Simulation summary

* AuHf<sub>4</sub>N<sub>2</sub>S (P-6m2, #187): r2SCAN meta-GGA mean Bader charge (Au) -1.58 e, mean Bader charge (Hf) 1.79 e, mean Bader charge (N) -2.03 e, mean Bader charge (S) -1.51 e
* Ni2CoSbO6 (P1): r2SCAN+U energy above hull 65 meV/atom, density 6.30 g/cm³, formation energy with spin-orbit coupling -1.338 eV/atom
* Zn(NH3)2Se4 (P21): r2SCAN + SOC (remark: The undoped crystal's own electrons and holes change the coefficient by 10 μV/K or more up to 10¹⁸ per cm³ at 900 K, and the second set's often at heavier doping and lower temperature too. Those values hang on the gap, and on giving electrons and holes the same relaxation time. r2SCAN usually makes a gap too narrow. HSE06 gives these bands a gap of 1.80 eV) undoped conductivity over relaxation time (600 K) 6.6e-05 ×10¹⁸ per Ω m s, undoped conductivity over relaxation time (900 K) 0.0067 ×10¹⁸ per Ω m s
* Fe<sub>2</sub>Mo<sub>3</sub>O<sub>12</sub> (P-1, #2): r2SCAN+U energy above hull 25 meV/atom, density 3.90 g/cm³
* Zn<sub>2</sub>SiO<sub>4</sub> (I-42d, #122), electron transport: HSE06 + SOC Seebeck coefficient at 300 K (doping 1e+18 per cm³) -364 μV/K, Seebeck coefficient at 300 K (doping 1e+19 per cm³) -178 μV/K, Seebeck coefficient at 300 K (doping 1e+20 per cm³) -51 μV/K
* NaCd<sub>2</sub>InS<sub>4</sub> (10-11) surface (R32, #155): r2SCAN+rVV10 surface ionization energy 5.69 eV
* Cs(C<sub>2</sub>HO<sub>4</sub>)(C<sub>2</sub>H<sub>2</sub>O<sub>4</sub>)·2H<sub>2</sub>O (-121) surface (P-1, #2), top layer O, then O and H, from the bulk band edges: r2SCAN+rVV10 surface ionization energy 6.92 eV
* LiGaSi2O6 (C2/c): HSE06 hybrid DFT electronic permittivity 2.86, refractive index 1.69, birefringence 0.013, reflectance below the gap 0.066, electronic polarisability 9.27 Å³ per formula unit
* Ra<sub>2</sub>MnCl<sub>6</sub> (P2<sub>1</sub>/c, #14): HSE06 hybrid DFT calculated least direct gap 5.29 eV, calculated band gap with spin-orbit coupling 5.28 eV
* Mn<sub>7</sub>As<sub>10</sub>O<sub>18</sub>Cl<sub>8</sub> (P-1, #2): r2SCAN+U+rVV10 barrier to sliding 4.55 meV/Å²
* Tm(OH)<sub>2</sub>Cl (P2<sub>1</sub>/m, #11), p-type transport: r2SCAN + SOC Seebeck coefficient at 600 K (doping 1e+18 per cm³) 682 μV/K, Seebeck coefficient at 600 K (doping 1e+19 per cm³) 484 μV/K, Seebeck coefficient at 600 K (doping 1e+20 per cm³) 291 μV/K, Seebeck coefficient at 600 K (doping 1e+21 per cm³) 127 μV/K
* InGaSb<sub>2</sub>(100) [zincblende (110)] on an AgAlTe<sub>2</sub>(110) substrate, coincidence cell 4: r2SCAN+rVV10 (remark: this method missed its lab check) valence offset (film less substrate) 0.79 eV, conduction offset (film less substrate) -0.93 eV
* ScCo<sub>4</sub>Sn<sub>2</sub>Ge<sub>4</sub> (I-42m, #121): r2SCAN meta-GGA quadrupole coupling size (Ge) 74.2 MHz, highest NQR line (Ge) 12.4 MHz
* hcp Al (P6<sub>3</sub>/mmc, #194): SCAN+rVV10 density of states within about 0.4 eV of the Fermi level 0.399 states/eV per atom
* Nb<sub>2</sub>S<sub>5</sub> (Pnma, #62): MACE-MPA-0 (machine-learned potential) (remark: without LO-TO splitting) top optical phonon 424 cm-1
* RbCaSbI<sub>6</sub> (P312, #149): SG4 lowest optical phonon at the zone centre (negative if imaginary) 14.80 cm⁻¹, mean electronic relative permittivity 3.900, long-wavelength refractive index (mean over directions) 1.975, birefringence (extraordinary less ordinary index) -0.239
* AgAu<sub>2</sub> (I4<sub>1</sub>/amd, #141): r2SCAN meta-GGA states at Fermi level with spin-orbit coupling 0.28 per eV per atom
* C<sub>13</sub>H<sub>16</sub>O<sub>3</sub>Si (Cc, #9): r2SCAN+rVV10 hole mass (at 3° from a) 13 m_e, hole mass (at 3° from the normal to the ab plane) 35 m_e, hole mass (along b) 45 m_e
* FrNiBr3 (P63/mmc), neutral Br-on-Ni antisite, 30-atom cell, from the pure elements: r2SCAN meta-GGA defect formation energy 4.17 eV
* Ga<sub>7</sub>P<sub>4</sub>AsSb<sub>2</sub> (Cm, #8), neutral vacant Ga site (site 3 of 7), supercell of 28 atoms: r2SCAN+SOC calculated gap between filled and empty levels 0.000 eV
* MnGa<sub>12</sub> (Im-3m, #229): r2SCAN meta-GGA volume 17.6 Å³/atom
* Co<sub>6</sub>OF<sub>11</sub> (C2, #5): r2SCAN+U electron mass (along b) 4.7 m_e
* SnGe<sub>7</sub>Te<sub>8</sub> (0001) surface (R3m, #160): r2SCAN+rVV10 surface energy 0.39 J/m2
* ZrAl<sub>2</sub>Ge (I4/mmm, #139): r2SCAN meta-GGA elastic constant (C11) 205 GPa, elastic constant (C12) 112 GPa, elastic constant (C13) 49.9 GPa, elastic constant (C33) 200 GPa, elastic constant (C44) 60.6 GPa, elastic constant (C66) 128 GPa